First-principles data

compound & symmetry & case & theory & formation energy E_f [eV] \\
\hline
Zr3Cu4Ge2 & P-62m & neutral Cu vacancy, site 1a at 0 0 0, Cu-rich & r2SCAN & 1.1 \\